Calculated properties

Calculations on CePt5 in P6/mmm, no. 191 with WC yield a net moment m per formula unit of 0.42 μB.
Calculations on V2TiMoS8 in Pmm2 with r2SCAN meta-GGA (remark: another spin order may be lower) yield a net moment m per formula unit of 1.65 μB.
With r²SCAN+U, we obtain for HgAl7Cr7TaSb8O48 in C2, no. 5 (remark: the magnetic order is undecided) a net moment m per formula unit of 14.00 μB.
Calculations on Li3FeF6 in R-3 with HSE06 hybrid DFT yield a net moment m per formula unit of 0.00 μB.
With r²SCAN+rVV10, we obtain for half-Heusler YAuSn in F-43m a net moment m per formula unit of 0.00 μB.
With DFT (PBEsol), we obtain for VZr2CN2 in I4mm, no. 107 a net moment m per formula unit of 0.44 μB.
Calculations on EuMg2AgSi in I4mm, no. 107 with optPBE-vdW (remark: another spin order may be lower) yield a net moment m per formula unit of 6.98 μB.
With r²SCAN+rVV10, we obtain for Sc2HfHg3C2 in P-3m1, no. 164 a net moment m per formula unit of 0.00 μB.
Calculations on SiSO4 in P21, no. 4 with r²SCAN+rVV10 yield a net moment m per formula unit of 0.00 μB.
With r²SCAN+rVV10, we obtain for AcIn3 in Pm-3m, no. 221 a net moment m per formula unit of 0.00 μB.
With r2SCAN meta-GGA, we obtain for LaRhO3 in R-3c a net moment m per formula unit of 0.00 μB.
Calculations on MgRuAl in Pmmm, no. 47 with HSE06 hybrid DFT yield a net moment m per formula unit of 0.41 μB.
With r²SCAN+U, we obtain for RbCrVO3F3 in Pnma (remark: the magnetic order is undecided) a net moment m per formula unit of 3.00 μB.
With r2SCAN meta-GGA, we obtain for Cs2Pt4Ge3Si in Pnma, no. 62 a net moment m per formula unit of 0.00 μB.
Calculations on Ni2ZnB in P21/m, no. 11 with r2SCAN meta-GGA yield a net moment m per formula unit of 0.00 μB.
With r2SCAN meta-GGA, we obtain for AuCu3-type YTl3 in Pm-3m a net moment m per formula unit of 0.00 μB.
With SCAN, we obtain for MoVS2Se2 in P-6m2, no. 187 a net moment m per formula unit of 1.00 μB.
With DFT (PBE), we obtain for Nb5SiB3 in I4/mcm, no. 140 a net moment m per formula unit of 0.00 μB.
Calculations on inverse Heusler Fe2CoSi in F-43m with GAM yield a net moment m per formula unit of 5.85 μB.
With r2SCAN meta-GGA, we obtain for Rb3Sc2CrO6 in C2/m (remark: the magnetic order is undecided) a net moment m per formula unit of 3.0 μB.
With r2SCAN meta-GGA, we obtain for Nb4TcTe4 in I4/m, no. 87 a net moment m per formula unit of 0.00 μB.
With DFT (PBE), we obtain for Nd2O2Te in I4/mmm, no. 139 (remark: 4f moments left out) a net moment m per formula unit of 0.00 μB.
With r²SCAN+rVV10, we obtain for Mg3In4 in R-3, no. 148 a net moment m per formula unit of 0.00 μB.
With DFT (PBE), we obtain for Ca2Fe7P4 in Pmn21, no. 31 (remark: another spin order may be lower) a net moment m per formula unit of 7.77 μB.